Computed values

r²SCAN gives La3 Mg2 Pd3 (space group P63/mcm) an imaginary part of the interband dielectric function at 0.5 eV of 91, an imaginary part of the interband dielectric function at 0.75 eV of 61, an imaginary part of the interband dielectric function at 1 eV of 37, an imaginary part of the interband dielectric function at 1.25 eV of 27, an imaginary part of the interband dielectric function at 1.5 eV of 20 and an imaginary part of the interband dielectric function at 2 eV of 15.
r2SCAN+rVV10 with HSE06 band edges gives Pm-3m ScF3(110) on Fd-3m MgAl2O4(110) a valence band offset ΔEv (positive if lower in MgAl2O4) of -3.06 eV and a conduction band offset ΔEc (positive if lower in MgAl2O4) of -1.54 eV.